{"compound": "tetragonal Sn3GaPt4Ca2", "space_group": "P-4m2", "method": "r2SCAN", "states at Fermi level with spin-orbit coupling [per eV per atom]": 0.48}
{"compound": "hexagonal Cu4Hf3Si2", "space_group": "P-62m", "method": "r2SCAN", "states at Fermi level with spin-orbit coupling [per eV per atom]": 0.33, "cohesive energy with spin-orbit coupling [eV/atom]": 5.30}
{"compound": "trigonal La2AsIBr", "space_group": "P3m1", "method": "r²SCAN+rVV10", "states at Fermi level with spin-orbit coupling [per eV per atom]": 0.35}
{"compound": "monoclinic SnCu3Se2S2", "space_group": "C2", "method": "r2SCAN", "states at Fermi level with spin-orbit coupling [per eV per atom]": 0.49}
{"compound": "Ba3U4N9", "space_group": "R-3m", "method": "r2SCAN", "states at Fermi level with spin-orbit coupling [per eV per atom]": 0.27}
{"compound": "orthorhombic SnNi2Sc2", "space_group": "Cmmm", "method": "r2SCAN", "states at Fermi level with spin-orbit coupling [per eV per atom]": 0.60}
{"compound": "orthorhombic AuSr2N", "space_group": "Cmcm", "method": "r2SCAN", "states at Fermi level with spin-orbit coupling [per eV per atom]": 0.07}
{"compound": "Zr6TaIr5", "space_group": "Cmmm", "method": "r2SCAN", "states at Fermi level with spin-orbit coupling [per eV per atom]": 0.57, "cohesive energy with spin-orbit coupling [eV/atom]": 6.82}
{"compound": "orthorhombic Au3PdBa4", "space_group": "Pmm2", "method": "r2SCAN", "states at Fermi level with spin-orbit coupling [per eV per atom]": 0.67}
{"compound": "NbVW4", "space_group": "P4/mmm", "method": "r2SCAN", "states at Fermi level with spin-orbit coupling [per eV per atom]": 0.44, "cohesive energy with spin-orbit coupling [eV/atom]": 6.95}
{"compound": "rhombohedral Pd2HfLa", "space_group": "R-3m", "method": "r2SCAN", "states at Fermi level with spin-orbit coupling [per eV per atom]": 0.76}
{"compound": "LaZrSn", "space_group": "P4/nmm", "method": "r2SCAN", "states at Fermi level with spin-orbit coupling [per eV per atom]": 0.54}
{"compound": "rhombohedral Zn12Au6Co", "space_group": "R-3m", "method": "r2SCAN", "states at Fermi level with spin-orbit coupling [per eV per atom]": 0.24}
{"compound": "cubic Ga12IrSc4", "space_group": "Im-3m", "method": "r2SCAN", "states at Fermi level with spin-orbit coupling [per eV per atom]": 0.26}
{"compound": "Pt2GaSn", "space_group": "P21/m", "method": "r2SCAN", "states at Fermi level with spin-orbit coupling [per eV per atom]": 0.31}
{"compound": "monoclinic Ir3Ca3Ge8", "space_group": "C2/m", "method": "r2SCAN", "states at Fermi level with spin-orbit coupling [per eV per atom]": 0.30}
{"compound": "tetragonal InAu4Y", "space_group": "P4/mmm", "method": "r2SCAN", "states at Fermi level with spin-orbit coupling [per eV per atom]": 0.36}
{"compound": "NbPt2", "space_group": "Immm", "method": "r2SCAN", "states at Fermi level with spin-orbit coupling [per eV per atom]": 0.53, "cohesive energy with spin-orbit coupling [eV/atom]": 6.30}
{"compound": "Gd5Ir2", "space_group": "C2/c", "method": "r2SCAN", "states at Fermi level with spin-orbit coupling [per eV per atom]": 0.76}
{"compound": "cubic BiRh4La", "space_group": "F-43m", "method": "r2SCAN", "states at Fermi level with spin-orbit coupling [per eV per atom]": 0.61}
{"compound": "monoclinic BiPd4P", "space_group": "P21/m", "method": "r2SCAN", "states at Fermi level with spin-orbit coupling [per eV per atom]": 0.41}
{"compound": "Ta2N", "space_group": "P-31m", "method": "r2SCAN", "states at Fermi level with spin-orbit coupling [per eV per atom]": 0.31, "cohesive energy with spin-orbit coupling [eV/atom]": 7.64, "experiment": "Ta2N (P63/mmc): cohesive energy = 7.98 eV per atom (atomization enthalpy at 298 K, thermochemical cycle)"}
{"compound": "tetragonal BiLa4Te7", "space_group": "P-4m2", "method": "r²SCAN+rVV10", "states at Fermi level with spin-orbit coupling [per eV per atom]": 0.19}
{"compound": "Ba7Au4O", "space_group": "C2/m", "method": "r2SCAN", "states at Fermi level with spin-orbit coupling [per eV per atom]": 0.71}
{"compound": "tetragonal SnCa2SrO", "space_group": "P4/mmm", "method": "r2SCAN", "states at Fermi level with spin-orbit coupling [per eV per atom]": 0.005}
{"compound": "tetragonal Al2Ti2Hf", "space_group": "P4/mbm", "method": "r2SCAN", "states at Fermi level with spin-orbit coupling [per eV per atom]": 0.59, "cohesive energy with spin-orbit coupling [eV/atom]": 4.86}
{"compound": "TiPt3Al", "space_group": "C2/c", "method": "r2SCAN", "states at Fermi level with spin-orbit coupling [per eV per atom]": 0.38, "cohesive energy with spin-orbit coupling [eV/atom]": 5.71}
{"compound": "hexagonal SnMn3Zr2", "space_group": "P63/mmc", "method": "r2SCAN", "states at Fermi level with spin-orbit coupling [per eV per atom]": 0.52}
{"compound": "tetragonal Zn2Pt3Ta", "space_group": "P4/mmm", "method": "r2SCAN", "states at Fermi level with spin-orbit coupling [per eV per atom]": 0.35, "cohesive energy with spin-orbit coupling [eV/atom]": 4.96}
{"compound": "tetragonal Ru3Pu5", "space_group": "I4/mcm", "method": "r2SCAN", "states at Fermi level with spin-orbit coupling [per eV per atom]": 1.64}
{"compound": "hexagonal TaY2B6", "space_group": "P6/mmm", "method": "r2SCAN", "states at Fermi level with spin-orbit coupling [per eV per atom]": 0.20, "cohesive energy with spin-orbit coupling [eV/atom]": 6.58}
{"compound": "TaW4Ge2Si8", "space_group": "I4/mmm", "method": "r2SCAN", "states at Fermi level with spin-orbit coupling [per eV per atom]": 0.15}